compound	space group	method	result
Ruddlesden-Popper Sr3Fe2O6	-	PET-OMat-S (machine-learned potential)	unit cell volume 315.9 Å³; number of atoms in the cell 22; volume per atom 14.36 Å³
AgF2	Pbcn	GGA-PBEsol	cell volume 338.9 Å³; number of atoms in the cell 24
IrGa2	P-62m	HSE	unit cell volume (Z = 3) 132.9 Å³
rock-salt ThC	-	r²SCAN	volume of the conventional unit cell 154.5 Å³; number of formula units Z 4
AgPd7	C2/m	GGA-PBEsol	conventional cell volume 236.9 Å³; number of atoms in the cell 16
CaCoC	P-1	r²SCAN	volume of the conventional unit cell (6 atoms) 93.12 Å³
Cd2Zn4S5Se	R3m	GGA-PBEsol	unit cell volume (hexagonal axes, 36 atoms) 773.2 Å³; volume per atom 21.48 Å³
Cu2Al3	P-3m1	r²SCAN	volume of the conventional unit cell (Z = 1) 72.68 Å³; volume per atom 14.54 Å³
Na2ZnGeO4	Pmm2	GGA-PBEsol	unit cell volume (Z = 1) 84.18 Å³
Pb2Cd3STe4	R3m	rev-vdW-DF2	volume of the unit cell (hexagonal axes, Z = 3) 1161 Å³; volume per atom 38.71 Å³
Mg2TlAlCl8	Cmmm	PET-MAD-S 1.6 (machine-learned potential)	unit cell volume 655.0 Å³; number of formula units Z 2
GaBN2	P-4m2	PBEsol+D4	cell volume V (Z = 1) 33.09 Å³
InAl4SbAs4	Imm2	PET-OMat-S (machine-learned potential)	volume of the unit cell 518.9 Å³; number of atoms in the cell 20
TiAs2O6F2	P-3	HSE06+D3	unit-cell volume (11 atoms) 156.9 Å³
Hf4SSe7	Cm	MACE-MPA-0+D3(BJ) (machine-learned potential)	unit-cell volume 565.9 Å³; number of formula units Z 2
ThO(CN2)	C2/m	r²SCAN	cell volume V 299.2 Å³; number of formula units Z 4